Computed values

r2SCAN run on Ag2HfIn (Fm-3m, cubic) finished: volume of the conventional unit cell = 303.9 Å³, number of formula units Z = 4
BEEF-vdW run on C2HfV2 (R-3m, rhombohedral) finished: cell volume V (hexagonal axes, 15 atoms) = 175.8 Å³, volume per atom = 11.72 Å³